Computed values

r2SCAN+rVV10 predicts that C14H18Br2HgN2 in P-1 has a unit cell volume of 797.0 Å³ and a number of atoms in the cell of 74. PET-OMAD-S (machine-learned potential) gives Br1 Cl1 Na2 in P-4m2, #115 a unit cell volume (4 atoms) of 128.4 Å³. SevenNet-0+D3(BJ) (machine-learned potential) gives Lu1 O4 Sb1 in P21212, #18 a unit cell volume of 149.6 Å³, a number of atoms in the cell of 12 and a volume per atom of 12.46 Å³. r2SCAN+rVV10 gives Ag1 Bi2 Mn2 Na1 in P4mm, #99 a unit cell volume of 141.2 Å³ and a number of formula units Z of 1.